DFT results

crystal	space group	case	method	remark	result
HfGeO4	I41/a	-	r²SCAN	-	energy of formation -2.83 eV/atom
PaK2F7(10-1) surface	No. 15	F termination above K, from the bulk band edges	HSE06	-	surface electron affinity 3.11 eV
Co5W3B2	No. 65	-	r²SCAN	-	volume 10.8 Å³/atom
SnFeBe4	No. 216	-	AM05	-	bulk modulus 156 GPa
Sr3Ge2N2	P21/m	-	r²SCAN+SOC	The undoped crystal's own electrons and holes change the coefficient by 10 μV/K or more up to 10²¹ per cm³ at 300 K, up to 10²¹ at 600 K and up to 10²¹ at 900 K, and the second set's often at heavier doping and lower temperature too. Those values, of which some even have their sign reversed, hang on the overlap, and on giving electrons and holes the same relaxation time. r2SCAN can close a real gap. HSE06 gives these bands no gap	undoped conductivity over relaxation time (third, 300 K) 4.8 ×10¹⁸ per Ω m s; undoped conductivity over relaxation time (third, 600 K) 4.8 ×10¹⁸ per Ω m s; undoped conductivity over relaxation time (third, 900 K) 4.8 ×10¹⁸ per Ω m s
BeNbH	No. 63	spin-paired calculation	r²SCAN	-	density 6.13 g/cm³; cohesive energy 4.55 eV/atom; states at Fermi level 0.126 per eV per atom
Sn2ZrS4	No. 55	-	the study of doping limits (r²SCAN+rVV10, against HSE06's band edges)	-	n-type doping limit below the conduction-band bottom 0.287 eV
Na3Y3PaSe8	R-3m	-	r²SCAN+rVV10	-	sizes of spin moments (with spin-orbit coupling, Pa) 0.87 μB
InY2Si	No. 11	-	r²SCAN	-	field gradient Vzz (In) -11.7 ×10²¹ V/m²; field gradient's asymmetry (In) 0.94; quadrupole coupling size (In) 219 MHz; highest NQR line (In) 33.7 MHz; field gradient Vzz (Si) -1.61 ×10²¹ V/m²; field gradient's asymmetry (Si) 0.85
AuSc(110) surface	No. 221	4.7 Å thick film	PBEsol	-	work function 3.71 eV
RhSeF	No. 156	absolute temperature 600 K	r²SCAN+rVV10	-	frequency below which heat is carried (50%) 79 cm-1; frequency below which heat is carried (90%) 134 cm-1
Ni2NbHf3	No. 227	-	r²SCAN	-	bulk modulus 153 GPa
MgZnS2O8	No. 14	conduction electrons	HSE06+SOC	-	highest power factor over relaxation time (300 K) 3.1 ×10¹⁰ W/(m K² s); highest power factor over relaxation time (600 K) 8.5 ×10¹⁰ W/(m K² s); highest power factor over relaxation time (900 K) 16 ×10¹⁰ W/(m K² s)
rhombohedral In2O3	-	point defect Cr(In)	r²SCAN with HSE06 band edges	-	transition level above valence band (+3/+2) 0.95 eV; transition level below conduction band (+3/+2) 1.79 eV; transition level above valence band (+2/+1) 1.30 eV; transition level below conduction band (+2/+1) 1.44 eV; transition level above valence band (+1/0) 1.87 eV; transition level below conduction band (+1/0) 0.86 eV
Be2AgTlCl6	No. 15	-	r²SCAN	-	energy of formation -1.35 eV/atom
InHg2CuSe4	No. 8	-	HSE06	-	computed band gap 0.21 eV
Sr2OsH6	Fm-3m	-	r²SCAN	-	computed least direct gap with spin-orbit coupling 2.67 eV
SnBa3O	No. 74	neutral point defect v(O), 30-atom supercell, referenced to the pure elements	SevenNet-0 (machine-learned potential)	-	defect formation energy 5.64 eV
GaTaTi2C2	No. 194	-	r²SCAN	-	mean Bader charge (Ti) 1.53 e; mean Bader charge (Ta) 1.89 e; mean Bader charge (Ga) -0.94 e; mean Bader charge (C) -2.00 e
Ti2Sc2Sb2N	No. 139	-	r²SCAN	-	computed band gap 0.00 eV
hexagonal La2O3	P-3m1	vacancy of La next to interstitial H	HSE06	the host may rearrange around v_La–H_i(+1); the host may rearrange around v_La–H_i(0)	transition level above valence band (+1/0) 0.98 eV; transition level below conduction band (+1/0) 4.33 eV
Ag2Ba2LiKPo2Te4	No. 59	-	r²SCAN+rVV10	-	volume 31.6 Å³/atom
AlZn2Ni9	No. 123	-	r²SCAN	-	mean Bader charge (Ni) -0.30 e; mean Bader charge (Zn) 0.32 e; mean Bader charge (Al) 2.06 e
Mn7Nb2Ta4	No. 166	u: 6.9, j: 0.87, double counting: fixed, bands: r2scan, kelvin: 600	r²SCAN+DMFT at 600 K with U = 6.9 eV, J = 0.87 eV and a fixed double counting	-	magnetic ions' share of the states at the poorer edge of the gap by DMFT, taken as 0 if there is no gap or a wide band sets it 0.00 %
SnCrSr2O6	No. 123	-	r²SCAN+U	-	energy above hull 65 meV/atom; density 5.95 g/cm³; formation energy with spin-orbit coupling -2.550 eV/atom
ZrMgN2	No. 141	point defect Zr(Mg)	HSE06	further charges may be stable	transition level above valence band (+2/+1) 1.60 eV; transition level below conduction band (+2/+1) 0.00 eV; transition level above valence band (+1/0) 1.60 eV; transition level below conduction band (+1/0) 0.00 eV
CaLi2OS	No. 123	-	HSE06	-	volume 14.5 Å³/atom
AlGaZn3Se6	No. 146	point defect N(Se), 9b (0.0, 0.34, 0.13)	r²SCAN with HSE06 band edges	further charges may be stable	zero phonon line (electron capture at charge 0) 2.08 eV; relaxation energy (electron capture at charge 0) 0.49 eV; mean phonon energy (electron capture at charge 0) 23 meV; lower bound on the Huang Rhys factor (electron capture at charge 0) 21.6; classical barrier to nonradiative capture (electron capture at charge 0) 1.29 eV; emission peak if radiative (electron capture at charge 0) 1.59 eV
Ca2KRbSb2	No. 99	absolute temperature 300 K	r²SCAN+rVV10	-	lattice thermal conductivity within one 100 nm grain (a) 1.2 W/(m K); lattice thermal conductivity within one 100 nm grain (b) 1.2 W/(m K); lattice thermal conductivity within one 100 nm grain (c) 0.57 W/(m K)
MoSTe	-	W substituting for Mo (8-fold site) in a sheet, 1 in 12	HSE06	-	computed widest gap near the Fermi level 1.648 eV; computed gap between filled and empty levels 1.648 eV
Fe8Ti3Si	No. 160	-	r²SCAN	-	nearest neighbours (Fe–Fe) 2.38 Å; nearest neighbours (Ti–Fe) 2.75 Å; nearest neighbours (Fe–Si) 2.77 Å
LiZn2GaO4	I-42m	Ag substituting for Zn, 1 in 8	PBE0	doubtful: the run may have ended in a false, metastable or unconverged electronic or spin state	computed widest gap near the Fermi level 2.038 eV; computed gap between filled and empty levels 0.000 eV